With r2SCAN+rVV10, we obtain for Rb4SeS5 in Pmc21 a V/N of 29.9 Å³/atom.
Calculations on B2Co5GeSc2 in P4/mbm with r2SCAN yield a fractional change in magnetic moment per fractional change in volume of 3.67 and a modulus of hydrostatic compression of 195 GPa.
Calculations on holes in Ba3O9Sb2Sr in P-1 with r2SCAN + SOC (remark: The holes are so heavy that they may hop rather than move in bands, which the calculation assumes) yield a maximum PF/τ at 300 K of 4.7 ×10¹⁰ W/(m K² s).
Calculations on Cl2F2Na2Ni in C2/m with r2SCAN+U shifted to the HSE06 gap yield a long-wavelength index of refraction of 1.61, an electronic dielectric constant of 2.59, an optical constant n at 589 nm of 1.63, a long-wavelength birefringence of 0.093, a Δn at 589 nm of 0.103 and a V_d of 44.
With HSE06 + SOC, we obtain for AlIn7Sb8 in F-43m an intrinsic thermopower at 300 K of -502 μV K⁻¹, an intrinsic thermopower at 600 K of -241 μV K⁻¹ and an intrinsic thermopower at 900 K of -161 μV K⁻¹.
With r2SCAN+U, we obtain for Cu2Mn3V(PO4)6 in P1 a formation energy relative to the convex hull of 61 meV atom⁻¹ and a mass density of 3.56 g/cm³.
Calculations on Mn3V in Pm-3m with PBEsol yield a V/N of 11.0 Å³/atom.
Calculations on TiAuIn2 in P4/mmm with r2SCAN yield a density of electronic states g(E) within roughly 0.4 eV on either side of the Fermi level of 0.526 states/eV per atom.
With r2SCAN+U, we obtain for Am2O4Ti in I4/mmm a resistivity × MFP, worst axis of 183 ×10⁻¹⁶ Ω m² and a current spin polarization of 70 %.
With r2SCAN+rVV10, we obtain for PuTe3Tl2 in C2/m a per-atom electron population of the occupied Te(5s) states of 1.6, a tellurium 5s band centre (filled states only, Fermi level at zero) of -10.42 eV, a per-atom electron population of the occupied Te(5p) states of 4.2 and a tellurium 5p band centre (filled states only, Fermi level at zero) of -1.84 eV.
With r2SCAN, we obtain for BaRuZnP in P4/nmm an ε″ (interband, 0.5 eV) of 28, an ε″ (interband, 0.75 eV) of 22, an ε″ (interband, 1 eV) of 21, an ε″ (interband, 1.25 eV) of 24, an ε″ (interband, 1.5 eV) of 16 and an ε″ (interband, 2 eV) of 13.
With PBEsol, we obtain for AsSc4SnTe2 in P2/m (remark: without LO-TO splitting) a highest optical phonon frequency at Γ of 247 cm^-1.
With r2SCAN+rVV10, we obtain for Cmc21 BaMgF4(010) on Pm-3m BaSnO3(110) a work of interfacial separation of 0.976 J/m², a closest atomic contact across the interface of 2.56 angstrom and an interface dipole potential of 0.133 eV.
With r2SCAN+rVV10, we obtain for Pt2Si3(10-10) on top of CoAsS(010) (remark: this method failed a lab check: work of separation) a work of interfacial separation of 1.38 J/m².
With r2SCAN+rVV10, we obtain for LaY2Se4 in Cmcm a reflection dip wavelength λ_dip of 720 nm and a reflectance at the dip of 12 %.
With r2SCAN, we obtain for In5Sc6Zr in Immm a ΔH_f of -0.45 eV per atom.
With r2SCAN+U, we obtain for B7ClFe3O13 in R3c an incompressibility of 146 GPa.
Calculations on Ca2O4Sn in Pbam with r2SCAN yield a mean Bader basin volume V_Bader of Ca of 11.7 Å³, a mean Bader basin volume V_Bader of Sn of 10.4 Å³ and a mean Bader basin volume V_Bader of O of 14.4 Å³.
Calculations on C7H15F6N2O2P in P21 with r2SCAN+rVV10 yield a per-atom electron population of the occupied O(2p) states of 4.5, an occupied O 2p band center relative to the valence band maximum of -3.60 eV, a per-atom electron population of the occupied N(2p) states of 3.3, an occupied N 2p band center relative to the valence band maximum of -3.99 eV, a per-atom electron population of the occupied F(2p) states of 5.6 and an occupied F 2p band center relative to the valence band maximum of -4.55 eV.
With r2SCAN+rVV10, we obtain for Bi8Cu3LiTe2 in R3m a V/N of 28.8 Å³/atom.
Calculations on AsPTe3 in Cm with PET-OMat-S+D3(BJ) (machine-learned potential) yield a minimum optical phonon frequency ω_min at the Γ point (imaginary modes negative) of 50.78 cm^-1.
Calculations on HRhS2 in Pmn21 (-1.6% biaxial strain in the (010) plane) with r2SCAN+rVV10 yield a strain energy of 4.878 meV atom⁻¹ and an average in-plane normal stress (+ tensile, − compressive) of -3.092 GPa.
With r2SCAN+rVV10, we obtain for Rb2RuBr4Cl2 in C2/m an energy separation to the next valence band of the same spin of 0.46 eV.
With HSE06, we obtain for H8N2S2Si4 in C2/c (-2% biaxial strain in the (100) plane) a calculated bandgap energy of 4.34 eV.
With r2SCAN, we obtain for Sc2Ni3Ge in R-3m an ε″ (interband, 3 eV) of 12 and an ε″ (interband, 5 eV) of 7.3.
Calculations on the (010) surface of BiInS3 in Cmc21 with the study of adsorption in HSE06 (starting from r2SCAN+rVV10's structures) yield an E_ads(H) from HSE06 of 1.12 eV.
Calculations on NiGeSe3 in C2/m with r2SCAN+rVV10 yield a stiffness coefficient c11 of 37.2 GPa, a stiffness coefficient c12 of 12.2 GPa, a stiffness coefficient c13 of 14.5 GPa, a stiffness coefficient c22 of 159 GPa, a stiffness coefficient c23 of 14.2 GPa and a stiffness coefficient c33 of 26.7 GPa.
With r2SCAN, we obtain for La3CoAl in C2/m a plasma energy ħω_p of 2.20 eV, a √⟨v_F²⟩ of 2.66 ×10⁵ m/s, an electrical resistivity times electron MFP of 29.5 ×10⁻¹⁶ Ω m², a lowest plasma frequency ω_p of 1.82 eV, a ħω_p (max) of 2.64 eV and a resistivity × MFP along the best axis of 21.0 ×10⁻¹⁶ Ω m².
With r2SCAN+U, we obtain for MgO10V4 in P-1 a mean Bader basin volume V_Bader of Mg of 4.6 Å³, a mean Bader basin volume V_Bader of V of 7.3 Å³ and a mean Bader basin volume V_Bader of O of 14.8 Å³.
With r2SCAN+rVV10 and r2SCAN, we obtain for Se3TeZn4 in P-43m a stiffness coefficient c11 of 86.6 GPa, a stiffness coefficient c12 of 51.6 GPa and a stiffness coefficient c44 of 38.9 GPa.
With r2SCAN shifted to the HSE06 gap, we obtain for Fr2BiF6 in P-3m1 a long-wavelength index of refraction of 1.63, an electronic dielectric constant of 2.66, an optical constant n at 589 nm of 1.66 and a long-wavelength birefringence of 0.018.
Calculations on AuCu2Ni in I-4m2 with r2SCAN yield an absorption cross section per unit volume of a small sphere in water from 400 to 700 nm of 18 μm²/μm³ and an absorption cross section per unit volume of a small sphere in water from 700 to 1350 nm of 5.0 μm²/μm³.